DFT results

According to r²SCAN, Co2Ni7 (space group P-31m) has a magnetic moment of 0.97 μB/atom.
According to r2SCANh, Ag8Rh7SbS16 (space group Cm) has a magnetic moment of 0.00 μB/atom.
According to LDA (VWN), MnPd2In (space group Fm-3m, No. 225) (under 10 GPa pressure) has a magnetic moment of 1.01 μB/atom.
At the HSE06 level, KYCoCl6 (space group P312, No. 149) shows a magnetic moment of 0.33 μB/atom.
According to r2SCAN+U, NbV3O8 (space group Cm, No. 8) has a magnetic moment of 0.00 μB/atom.
At the HSE06 level, Li3NpS4 (space group C2/c, No. 15) shows a magnetic moment of 0.25 μB/atom.
According to r2SCAN+rVV10, MnSn5Se6 (space group C2/m, No. 12) has a magnetic moment of 0.00 μB/atom.
According to r2SCAN+rVV10, Ce2Co3P2N2 (space group Cmcm) (remark: the magnetic order is undecided) has a magnetic moment of 0.40 μB/atom.
At the r²SCAN level, KSr2TcO5 (space group Immm) shows a magnetic moment of 0.00 μB/atom.
At the r²SCAN level, CaTiRhAgBi3 (space group P4/nmm, No. 129) shows a magnetic moment of 0.00 μB/atom.
At the r²SCAN level, EuHfO3 (space group Imma, No. 74) shows a magnetic moment of 1.40 μB/atom.
According to GGA-PBEsol, Ti2PtAl3 (space group P63/mmc) (remark: doubtful) has a magnetic moment of 0.04 μB/atom.
According to r²SCAN, BaYHO2 (space group Imma) has a magnetic moment of 0.00 μB/atom.
At the r²SCAN level, Ba2Cu2Ga (space group R-3m, No. 166) (remark: the magnetic order is undecided) shows a magnetic moment of 0.07 μB/atom.
At the r²SCAN level, ordered Cu2MgHf0.5Ti0.5O4 (space group C2, No. 5) shows a magnetic moment of 0.00 μB/atom.
At the r2SCAN+rVV10 level, Tl2Au2UTe4 (space group C2/m, No. 12) shows a magnetic moment of 0.00 μB/atom.
According to HSE06, RbBaIn2(PO4)3 (space group P213, No. 198) has a magnetic moment of 0.00 μB/atom.
At the rev-vdW-DF2 level, CoNiHg2 (space group P4/mmm) shows a magnetic moment of 0.20 μB/atom.
According to r2SCAN+U, SrVO3 (space group P21/m, No. 11) has a magnetic moment of 0.20 μB/atom.
According to r²SCAN, Ag3V4O12 (space group P1) has a magnetic moment of 0.00 μB/atom.
At the r²SCAN level, SrFePuN3 (space group P21/m, No. 11) shows a magnetic moment of 0.00 μB/atom.
At the r²SCAN level, LiTm3In4 (space group P4/mmm, No. 123) (remark: 4f moments left out; the magnetic order is undecided) shows a magnetic moment of 0.04 μB/atom.
According to LDA, Sc5Co4Ga (space group P4/mmm, No. 123) (remark: doubtful) has a magnetic moment of 0.07 μB/atom.
At the revPBE+D3 level, EuGa2Se4 (space group Fddd, No. 70) shows a magnetic moment of 0.00 μB/atom.